Computed values

## Ta₂FeCo₉ in P4/mmm
DFT-r2SCAN results
permittivity at 633 nm (ε1): 3.2
permittivity at 633 nm (ε2): 40

## Ni₂MnAl in I4/mmm
DFT-r2SCAN results
permittivity at 633 nm (ε1): 0.83
permittivity at 633 nm (ε2): 13

## RbLi4Cu3F12 in Im-3
DFT-r2SCAN results
permittivity at 633 nm (ε1): 3.2
permittivity at 633 nm (ε2): 0.04

## YSc₂HfRh₄ in R3̄m
DFT-r2SCAN results
permittivity at 633 nm (ε1): -2.8
permittivity at 633 nm (ε2): 12

## CrNi₉In₂ in P4/mmm
DFT-r2SCAN results
permittivity at 633 nm (ε1): -16
permittivity at 633 nm (ε2): 25

## BaSnSb in P-6m2
r2SCAN+rVV10 results
permittivity at 633 nm (ε1): 4.6
permittivity at 633 nm (ε2): 17

## SrMg₈Ga₄ in I4/mmm
DFT-r2SCAN results
permittivity at 633 nm (ε1): -20
permittivity at 633 nm (ε2): 22

## Na₂MnOsO₆ in I4/m
r2SCAN+U results
permittivity at 633 nm (ε1): 9.3
permittivity at 633 nm (ε2): 4.0

## Y₂RuGa₈ in P4/mmm
DFT-r2SCAN results
permittivity at 633 nm (ε1): -4.9
permittivity at 633 nm (ε2): 29

## BaPd₂Zn in Pmmn
DFT-r2SCAN results
permittivity at 633 nm (ε1): -3.8
permittivity at 633 nm (ε2): 11

## CaAlSn₂ in I4/mmm
DFT-r2SCAN results
permittivity at 633 nm (ε1): 3.9
permittivity at 633 nm (ε2): 21

## MgAgGa₂ in C2/c
DFT-r2SCAN results
permittivity at 633 nm (ε1): -26
permittivity at 633 nm (ε2): 25